Calculated properties

formula; space group; case; method; remark; result; lab value
lithium dysprosium tetraphosphate (LiDyP4O12); C2/c; (001) slab, top layer O, then 2 O; r2SCAN meta-GGA; -; displacement of surface oxygen atoms away from the middle of the slab -0.06 Å; -
CsMn(CN)3; Fm-3m; -; HSE06 hybrid DFT; -; computed E_gap 1.53 eV; -
Na3Cd2AsO6; C2/m; As vacancy; r2SCAN with HSE06 band edges; -; "no. of unpaired electrons for defect charge +1 2; no. of unpaired electrons for defect charge 0 1; no. of unpaired electrons for defect charge -1 0.00; no. of unpaired electrons for defect charge -2 1; no. of unpaired electrons for defect charge -3 2; no. of unpaired electrons for defect charge -4 1"; -
SmYGeBr2; P3m1; -; r2SCAN+rVV10; 4f levels left out; "E above hull 2 meV atom⁻¹; crystallographic density Dx 5.31 g/cm³"; -
Co3Ni5; Pmm2; -; r2SCAN meta-GGA; -; "volume dependence of the magnetic moment, ∂ln m/∂ln V 0.71; bulk modulus (K) 219 GPa"; -
Cs2LiCrBr6; P-3m1; 120° magnetic spiral; GGA-PBEsol; -; "maximum local spin moment 2.881 μ_B; magnetic energy difference ΔE vs. the FM-start calculation -1.333 meV per Cr atom"; -
L21 Co2FeAl; -; uniaxial [111] strain of +0.75%; r2SCAN meta-GGA; -; magnetic moment per atom 1.25 μB/atom; unstrained Co2FeAl (Fm-3m): saturation moment per atom 1.38 μB
Hf2ZrRu3Ge2Si; Amm2; -; HSE06 hybrid DFT; -; cell volume per atom 15.9 Å³ per atom; -
Hf2FeIr; P4/mmm; -; r2SCAN meta-GGA; -; "ωp 4.61 eV; root mean square (RMS) electron velocity on the Fermi surface 5.65 ×10⁵ m/s; ρ0λ product 13.7 ×10⁻¹⁶ Ω m²; lowest free-carrier plasma energy 4.41 eV; maximum plasma frequency 4.70 eV; figure of merit ρλ along the optimal transport axis 13.0 ×10⁻¹⁶ Ω m²"; -
a-HfSiO (atomic ratio Hf:Si:O = 16.7:16.7:66.7); -; Si-site Cr, mean across sites; HSE06 hybrid DFT; "this method missed its lab check; a learned potential made the glass; often inside a band"; "Et − EV, vertical transition 0 → +1 -0.07 eV; vertical charge transition level below the CBM, charge 0 to +1 5.99 eV; Et − EV, vertical transition -1 → -2 6.15 eV; vertical charge transition level below the CBM, charge -1 to -2 -0.21 eV"; -
silver diphosphide (AgP2); P21/c; (100) plane strained biaxially by +2%; GGA-PBEsol; -; "E_strain 6.111 meV atom⁻¹; mean in-plane stress (negative in compression) 2.640 GPa"; -
Hf2VS4Se2; Cm; -; rev-vdW-DF2; -; computed E_gap 0.00 eV; -
Au8Si; I4/mmm; -; r2SCAN meta-GGA; elastically unstable; crystallographic density Dx 17.1 g/cm³; -
Ca3Au9Al2; Immm; -; r2SCAN meta-GGA; -; "CIELAB lightness L* 86; CIE 1976 a* coordinate -1; b* 5; C* (CIELAB color) 5"; -
Tm3FeSi3; C2/m; -; r2SCAN meta-GGA; -; "main component Vzz of the EFG tensor at Fe -2.73 ×10²¹ V/m²; iron electric field gradient (EFG) asymmetry parameter 0.65"; -
Cd3Te2S; P3m1; electrons; r2SCAN + SOC; The undoped crystal's own electrons and holes change the coefficient by 10 μV/K or more up to 10¹⁸ per cm³ at 600 K and up to 10¹⁹ at 900 K, and the second set's often at heavier doping and lower temperature too. Those values hang on the gap, and on giving electrons and holes the same relaxation time. r2SCAN usually makes a gap too narrow. HSE06 gives these bands a gap of 0.70 eV; "peak relaxation-time-normalized power factor at 300 K 1.2 ×10¹⁰ W/(m K² s); peak relaxation-time-normalized power factor at 600 K 3.5 ×10¹⁰ W/(m K² s); peak relaxation-time-normalized power factor at 900 K 6.5 ×10¹⁰ W/(m K² s)"; -
GaTi3N2(0001); P63/mmc; top layer Ga, then Ti and, on the other side, top layer Ti, then N; r2SCAN meta-GGA; -; "averaged surface energy E_surf 2.48 J/m^2; mean surface stress (fxx + fyy)/2 (tension positive) 1.3 N/m"; -
iron(II) titanate (FeTiO3); P1; -; r2SCAN+U; -; "elastic constant C11 316 GPa; elastic constant C12 168 GPa; elastic constant C13 122 GPa; elastic constant C22 310 GPa; elastic constant C23 118 GPa; elastic constant C33 251 GPa"; -
CoBrF; C2/m; -; r2SCAN+U+rVV10; -; "electron effective mass parallel to the layers 15 mₑ; DOS effective mass md* of the conduction band 11 mₑ; effective density of states in the conduction band at 300 K 8.6e+20 cm^-3; CB1–CB2 separation within the CBM spin channel 0.07 eV; mh* 1.1 mₑ; hole effective mass parallel to the layers 0.76 mₑ"; -
CsK2(10-10); P63/mmc; top layer Cs2K, then 2 K; r2SCAN meta-GGA; -; workfunction 2.09 eV; -
K2SrNi(NO2)6; Fm-3; -; r2SCAN+U; -; "valence-band effective DOS at 300 K 8.4e+20 cm^-3; splitting between the top valence band and the next same-spin band 0.00 eV; energy distance to the opposite-spin VBM 0.98 eV"; -
VO2; Pnma; neutral O vacancy, site 4c at 0.45 0.25 0.58, O-rich; r2SCAN+U; -; change in total magnetization 2 μ_B; -
NiP; Pbca; (111) surface, no spin; r2SCAN meta-GGA; -; surface formation energy 1.29 J/m^2; -
FrFePO4·6H2O; Imm2; -; r2SCAN+U; -; magnetic moment per atom 0.16 μB/atom; -
YbIn2Se4; Cccm; electrons; HSE06 + SOC; -; "Seebeck coefficient (1e+18 cm⁻³ doping, 300 K) -522 μV K⁻¹; Seebeck coefficient (1e+19 cm⁻³ doping, 300 K) -327 μV K⁻¹; Seebeck coefficient (1e+20 cm⁻³ doping, 300 K) -153 μV K⁻¹; Seebeck coefficient (1e+21 cm⁻³ doping, 300 K) -37 μV K⁻¹"; -
Te2As2S; R-3m; free-standing 2D crystal, number of layers: 3; DFT-LDA; -; energy of cleavage 0.23 J/m^2; -
SrCaSn2; Pmc21; -; r2SCAN meta-GGA; -; "elastic constant C44 20.2 GPa; elastic constant C55 31.8 GPa; elastic constant C66 26.2 GPa"; -
Al2TiI2Br6; C2/m; -; HSE06 hybrid DFT; -; "computed smallest valence-to-conduction band separation at the same k-point 2.98 eV; computed Eg^SOC 2.97 eV"; -
Eu3VO6; Cmc21; -; r2SCAN meta-GGA; -; "mean Bader effective charge QB of Eu 1.81 e; mean Bader effective charge QB of V 2.16 e; mean Bader effective charge QB of O -1.27 e"; -
Ba3CaSn2Sb4; C2; -; r2SCAN meta-GGA; -; computed E_gap 0.00 eV; -
LaRhGa; C2/m; with the lattice vectors of LaCuGa; r2SCAN meta-GGA; -; "average nearest-neighbor distance ⟨dNN⟩ 2.707 Å; average Rh-site bond length (10 nearest neighbors) 3.014 Å"; -
Ag2Pd(NO2)4(010); P21/c; top layer Ag, then O (out of NO2), O, NO (out of NO2), N, O and Pd, from the bulk band edges; HSE06 hybrid DFT; -; surface IP 5.90 eV; -